Computed values

Ba2LaAg5S6 (C2/m), F on S's site, site 4i at 0.41 0 0.26 by r2SCAN with HSE06 band edges => luminescence band width at room temperature for capture of an electron by the defect with charge 0 0.37 eV